Compound & Space group & Case & Functional & Remark & Result \\
\hline
titanium oxide Ti$_{6}$O & P$\bar{3}$1m & - & r2SCAN meta-GGA & - & interband ε$_{2}$ at 0.5 eV 48; interband ε$_{2}$ at 0.75 eV 42; interband ε$_{2}$ at 1 eV 37; interband ε$_{2}$ at 1.25 eV 32; interband ε$_{2}$ at 1.5 eV 30; interband ε$_{2}$ at 2 eV 26 \\
platinum vanadium molybdenum selenide PtVMoSe$_{6}$ & - & neutral selenium vacancy defect (Va$_\text{Se}$) (next to 2 Mo and 1 Pt) in a sheet, supercell of 27 atoms & r2SCAN meta-GGA & - & DOS near E$_{F}$ (about ±0.4 eV) 0.420 states/eV per atom \\
F$\bar{4}$3m BN(100)/C2/m In$_{2}$Ge$_{2}$O$_{7}$(010) junction & - & - & r²SCAN+rVV10 & - & work of separation 2.38 J/m^2; shortest interatomic distance across the interface 1.39 Å; interfacial dipole energy 0.46 eV \\
lead bismuth niobium oxide Pb$_{2}$BiNbO$_{6}$ & C2/m & lattice parameters set to Ba$_{2}$BiNbO$_{6}$ values & TPSSh & - & computed VBM–CBM gap 2.59 eV \\
Ac2Ge2Te & R-3m & - & r²SCAN+D4 & - & net spin moment 0.00 μB per atom \\
cesium potassium zinc hydride CsK$_{2}$ZnH$_{5}$ & I4/mcm & - & r²SCAN + spin-orbit coupling & - & valence-band spin splitting 0.00 meV; α (VB spin splitting) 0.00 eV Å; spin splitting of the conduction band 0.00 meV; CB spin-splitting coefficient α 0.00 eV Å \\
zinc metasilicate & R32 & - & HISS & - & computed smallest direct gap 6.981 eV \\
ScBi3Sb2Se9 & P3m1 & - & vdW-DF-C09 & - & average electron effective mass 0.23 m_e \\
cadmium zinc telluride CdZnTe$_{2}$ & R3m & zinc-on-cadmium antisite (Zn$_\text{Cd}$), optimal growth conditions for forming the defect & r²SCAN+rVV10 with HSE06 band edges & - & defect formation energy E^f for a mid-gap Fermi level -0.07 eV \\
Hf1 Po1 Se4 & P2/m & - & r²SCAN+rVV10 & - & average electron effective mass 0.39 m_e \\
C1 Si2 V4 & Pbam & - & r2SCAN meta-GGA & - & small-sphere absorption in water over the 400–700 nm range 13 μm²/μm³; small-sphere absorption in water over the 700–1350 nm range 4.5 μm²/μm³ \\
glassy Nb$_{0.45}$Hf$_{0.44}$Ta$_{0.11}$O$_{2.28}$ & - & - & r²SCAN+rVV10 & a learned potential made the glass & Cahill-Watson-Pohl minimum thermal conductivity at T = 300 K 0.86 W/(m·K); high-temperature amorphous limit of thermal conductivity (Cahill–Pohl) 0.94 W/(m·K); longitudinal sound velocity 4.54 km s⁻¹; transverse sound velocity 2.41 km s⁻¹ \\
Ge1 In1 O6 Ta1 & P$\bar{3}$1c & - & r2SCAN meta-GGA & - & ΔH$_{f}$ -2.29 eV/atom \\
palladium copper arsenide Pd$_{6}$CuAs & I4/mmm & - & r2SCAN meta-GGA & metallic, and in good metals electrons carry most of the heat & Pugh ratio (K/G) 4.08; longitudinal speed of sound 4.54 km s⁻¹; v$_{t}$ 1.95 km s⁻¹; average speed of sound 2.21 km s⁻¹; θ$_{Debye}$ 270 K; κ$_{L}$,min 0.79 W/(m·K) \\
BaNiReO6 & C2 & - & r²SCAN+U & - & effective density of states for holes at T = 300 K 1.8e+20 per cm³; valence-band separation E$_{v1}$ − E$_{v2}$ within the VBM spin channel 0.46 eV; energy separation between the spin-up and spin-down valence-band maxima 0.37 eV \\
rubidium holmium telluride RbHoTe$_{2}$ & R$\bar{3}$m & - & r²SCAN+rVV10 & - & principal component of the electric field gradient at the rubidium site -3.63 ×10²¹ V/m²; η$_{Q}$(Rb) 0.00; magnitude of the Rb quadrupole coupling constant 11.7 MHz; highest NQR transition frequency for Rb 5.87 MHz; principal component of the electric field gradient at the tellurium site -0.64 ×10²¹ V/m²; η$_{Q}$(Te) 0.00 \\
AgBiSb2Te4 & Cmmm & - & r2SCAN meta-GGA & - & volume 30.3 Å3/atom \\
glassy Ge$_{0.28}$Sb$_{0.17}$Se$_{0.55}$ & - & - & r²SCAN+rVV10 & a learned potential made the glass & harmonic heat capacity at 500 K 0.291 kJ/(kg K); harmonic heat capacity at 600 K 0.292 kJ/(kg K) \\
strontium magnesium germanide Sr$_{3}$MgGe$_{2}$ & Ibam & (121) facet, Sr termination above Sr, from the bulk band edges & r2SCAN meta-GGA & - & surface electron affinity 1.45 eV \\
La2Pt8NiPd & P63/mmc & - & HSE06 hybrid DFT & doubtful: it includes the strain energy of another functional's geometry & ΔH$_{f}$ -0.80 eV/atom \\
Al2SiS & I-42d & temperature: 300 & r2SCAN meta-GGA & - & highest principal lattice thermal conductivity (LTC) at 300 K from an r2SCAN phonon BTE calculation 24.15 W/(m·K); directionally averaged lattice thermal conductivity κ$_{l}$ at 300 K for a monoisotopic composition (Peierls–Boltzmann equation, r2SCAN) 24.20 W/(m·K); τ$_{4ph}$⁻¹/τ$_{tot}$⁻¹ for heat-carrying modes (r2SCAN-BTE, T = 300 K) 7.8 %; MFP below which phonons contribute 50% of κ$_{lat}$ at 300 K (r²SCAN, BTE) 110.1 nm; a-axis lattice thermal conductivity at 300 K (r2SCAN, phonon BTE) 24.15 W/(m·K); κ$_{L}$ along b at 300 K (r2SCAN, phonon BTE) 24.15 W/(m·K) \\
strontium yttrium niobate & P2$_{1}$/c & absolute temperature 300 K & r2SCAN meta-GGA & - & a-axis lattice thermal conductivity 2.8 W/(m·K); κ$_{ph}$ ∥ b 2.7 W/(m·K); lattice thermal conductivity along the c axis 2.8 W/(m·K) \\
C2H2KN9 & P21/c & - & r²SCAN+rVV10 & - & average electron effective mass 33.00 m_e \\
Ba2CrN3 & Cmce & - & r2SCAN meta-GGA & - & principal component of the electric field gradient at the chromium site -2.49 ×10²¹ V/m²; η$_{Q}$(Cr) 0.79; magnitude of the Cr quadrupole coupling constant 9.02 MHz; highest NQR transition frequency for Cr 4.95 MHz \\